DFT (r2SCAN) run on Sn3Ba2O8 [C2/m], (1 0 0) surface, outermost layer Ba, subsurface O finished: γ_surf = 0.64 J/m²
r²SCAN+rVV10 run on SbTe3 [P4/mmm], (2 1 0) surface finished: γ_surf = 0.31 J/m²
DFT (r2SCAN) run on NiB [Pnma], (100) surface, no spin finished: γ_surf = 1.97 J/m²
hybrid DFT (HSE06) run on ordered TlBr0.8I0.2 [C2/m], (1 0 0) surface, thickness t = 13.5 Å finished: γ_surf = 0.14 J/m²
DFT (r2SCAN) run on ordered Hf0.4Zr0.6N [I4/mmm], (1 1 0) surface, thickness t = 9.1 Å finished: γ_surf = 1.67 J/m²
DFT (r2SCAN) run on Al3Pd4MgLa2 [P-4m2], (1 1 2) surface, outermost layer Al, subsurface Pd finished: γ_surf = 1.09 J/m²
DFT (r2SCAN) run on In5Rh2Ba [Immm], (1 0 0) surface, outermost layer In5Rh2Ba, subsurface In5Rh2Ba finished: γ_surf = 0.88 J/m²
r²SCAN+rVV10 run on OsZrH3 [Cmcm], (0 1 0) surface finished: γ_surf = 1.02 J/m²
DFT (LDA) run on BaZnO2 [Pna21], (100) surface, 12.6 Å film (remark: doubtful: it includes the strain energy of another functional's geometry) finished: γ_surf = 0.65 J/m²
DFT (r2SCAN) run on SnIn3Pd2 [Pn-3m], (1 1 0) surface finished: γ_surf = 0.86 J/m²
DFT (r2SCAN) run on stishovite (silica) [P4_2/mnm], (2 1 0) surface finished: γ_surf = 1.68 J/m² [measured: SiO2 (amorphous): mean surface energy 0.26 J/m² (296 K, total surface energy, anhydrous, heat of solution)]
r²SCAN+rVV10 run on SiTeS [I2_12_12_1], (2 1 1) surface (remark: perhaps lowered by a distortion) finished: γ_surf = 0.65 J/m²